Calculated properties

We ran DFT-r2SCAN on ZrYS2 (P4/mmm) and found that its net moment is 0.00 μB per formula unit.